First-principles data

tetragonal Mn3Ti3O8 in P43212, #96 by r2SCAN+U (remark: the magnetic order is undecided) → net magnetic moment μ 0.2 μ_B/atom
monoclinic CsCu3Se2 in C2/m, #12 by r2SCAN+rVV10 → net magnetic moment μ 0.0 μ_B/atom
cubic La3CdCl3 in Pm-3m, #221 by r2SCAN+rVV10 → net magnetic moment μ 0.0 μ_B/atom
rhombohedral bismuth manganite (BiMnO3) in R3c, #161 by r²SCAN → net magnetic moment μ 0.8 μ_B/atom; vs measured: BiMnO3 (perovskite): saturation moment per atom = 0.72 μB
rhombohedral K2Ni3O4 in R-3m, #166 by r2SCAN+rVV10 → net magnetic moment μ 0.0 μ_B/atom
monoclinic Cs2TlAsTe in C2/m, #12 by r²SCAN → net magnetic moment μ 0.0 μ_B/atom
rhombohedral LaRh3CdS2 in R-3m, #166 by PBE → net magnetic moment μ 0.0 μ_B/atom
Ba2(BO3)(NO3) in P21/m by r²SCAN → net magnetic moment μ 0.0 μ_B/atom